Computed values

| Crystal | Symmetry | Method | Result |
|---|---|---|---|
| K4CuNiS4 | I222 | DFT (r2SCAN) | cell volume V 505.0 Å³; number of formula units Z 2; volume per atom 25.25 Å³ |
| ordered TaMoS3.5Se0.5 | P3m1 | rev-vdW-DF2 | volume of the conventional unit cell (12 atoms) 226.2 Å³ |